DFT results

MnRh (Pm-3m), (110) surface / RPBE / RPBE adsorption energy of O: -0.237 eV
SrBr2·2H2O (C2/c) / r²SCAN / ⟨V_Bader⟩(Sr): 18.4 Å^3 / ⟨V_Bader⟩(O): 16.5 Å^3 / ⟨V_Bader⟩(H): 2.3 Å^3 / ⟨V_Bader⟩(Br): 37.4 Å^3
Co2Al5 (P6_3/mmc) / r²SCAN / lightness (L*): 77 / a* coordinate in CIELAB color space: 0.00 / CIELAB b*: 5 / C* value in CIELAB color space: 5
melt-quenched amorphous AlNbWOx (Al:Nb:W = 86:9:5) / r2SCAN with HSE06's shift (remark: a learned potential made the glass) / calculated Tauc gap: 4.409 eV / optical constant n at 633 nm: 1.782
Fe3GaCd2 (P4/mmm), on the lattice of Fe3GaAl2 / PBEsol+DMFT / maximum long-time d-shell magnetic moment in the paramagnetic phase: 1.501 μB / maximum equal-time d-shell moment: 2.080 μB / quasiparticle mass enhancement 1/Z: 2.749
Si2CGe (Fmm2), -0.8% uniaxial strain along [001] / r²SCAN / mean density of states in a window of roughly ±0.2 eV centred on E_F: 0.033 states/eV per atom / ΔE vs. the undeformed cell: 0.567 meV atom⁻¹ / uniaxial stress (tension positive): -1.431 GPa
CuInS2 (Cmmm) / r²SCAN / theoretical density: 4.51 g cm⁻³ / energy above the lowest-energy combination of other phases: 53 meV atom⁻¹ / E_coh: 3.64 eV/atom [experiment: CuInS2 (chalcopyrite, I-42d): density 4.75 g/cm³]
C26H20N2 (C2) / r2SCAN+rVV10 / E_hull: 180 meV atom⁻¹ / E_coh: 5.32 eV/atom / theoretical density: 1.36 g cm⁻³
InGaSn6 (P4/mmm) / r²SCAN / cell volume per atom: 26.1 Å³ per atom
BaCu2SiTe4 (P3_121) / r²SCAN / net spin moment: 0.00 μB/atom
6H-ZnS (P63mc), Fe on Zn's site, site 2b at 1/3 2/3 0.83 / r2SCAN with HSE06 band edges (remark: further charges may be stable) / no. of unpaired electrons for defect charge +1: 5 / no. of unpaired electrons for defect charge 0: 4 / no. of unpaired electrons for defect charge -1: 3
melt-quenched amorphous Ga–Ge–Te–Se (14 at.% Ga, 29 at.% Ge, 17 at.% Te and 40 at.% Se) / r2SCAN+rVV10 (remark: a learned potential made the glass) / specific heat capacity in the harmonic approximation at 100 K: 0.212 J/(g K) / specific heat capacity in the harmonic approximation at 150 K: 0.251 J/(g K) / specific heat capacity in the harmonic approximation at 200 K: 0.268 J/(g K) / specific heat capacity in the harmonic approximation at 250 K: 0.278 J/(g K) / specific heat capacity in the harmonic approximation at 300 K: 0.283 J/(g K) / specific heat capacity in the harmonic approximation at 400 K: 0.289 J/(g K)
CsRb3HFBr2 (Pm) / r²SCAN (remark: doubtful) / hole effective mass m_h* harmonically averaged over directions: 3.058 m0
C16H14INO (P21) / r2SCAN+rVV10 / conduction-band density-of-states effective mass: 4.0 m0 / N_C (300 K): 2e+20 cm^-3 / energy separation to the next conduction band: 0.00 eV / effective mass of a hole (m*_h): 16 m0 / m_h* (DOS): 13 m0 / 300 K effective density of valence-band states N_V: 1.2e+21 cm^-3
C13H13Cl2NO (P2_1) / r2SCAN+rVV10 / energy separation between the two highest valence bands: 0.01 eV
YCu4Au (F-43m) / r²SCAN / Y-4d N(E_F) per eV per Y atom: 1.00 / Cu-3d N(E_F) per eV per Cu atom: 0.19 / Au-5d N(E_F) per eV per Au atom: 0.039
Cr3GeC2 (P6_3/mmc) / r²SCAN / magnetic moment at the Ge site: -0.11 μB / magnetic moment at the C site: -0.07 μB
Sr2YRhO6(10-1) surface (P2_1/c), terminated by O over O and O / r²SCAN / Δz of surface O (positive away from the slab center): -0.37 Å
SrAl2S4 (Fddd), interstitial Al, in the growth that favours it most / r2SCAN with HSE06 band edges / formation energy in the +3 charge state with the Fermi level at the valence band maximum: -3.65 eV / formation energy in the +2 charge state with the Fermi level at the valence band maximum: -2.03 eV / formation energy in the +1 charge state with the Fermi level at the valence band maximum: -0.33 eV / formation energy in the 0 charge state with the Fermi level at the valence band maximum: 3.37 eV / formation energy in the -1 charge state with the Fermi level at the valence band maximum: 6.22 eV / formation energy in the -2 charge state with the Fermi level at the valence band maximum: 11.18 eV
Os4Au5 (I4/mmm) / AM05 / calculated band gap: 0.00 eV
GaAl2CrS6 (C2/c), at 300 K / r²SCAN / lattice heat conductivity: 4.7 W m-1 K-1 / lattice contribution to thermal conductivity in the isotopically pure limit: 4.7 W m-1 K-1 / κ_L at 100 nm grain size: 2.6 W m-1 K-1 / phonon thermal diffusivity: 2.5 mm²/s / isochoric heat capacity Cv: 1.88 MJ/(m³ K) / heat-capacity-weighted anharmonic phonon linewidth as a percentage of frequency: 2.0
Cs3RbAg2Bi2 (Pm) / r²SCAN / hole effective mass m_h* harmonically averaged over directions: 1.765 m0
KTi6S8 (P-3) / r²SCAN / product of resistivity and electron mean free path along the least favourable axis: 39.7 ×10⁻¹⁶ Ω m²
La2NdTe3 (P-62m) / r²SCAN / enthalpy of formation: -1.72 eV/atom